{"compound": "AmLa6O12", "space_group": "R-3", "method": "DFT-r2SCAN", "net magnetic moment [μB per formula unit]": 0.00}
{"compound": "BeCo3Ti3B2", "space_group": "P-62m", "method": "DFT-PBEsol", "net magnetic moment [μB per formula unit]": 0.00}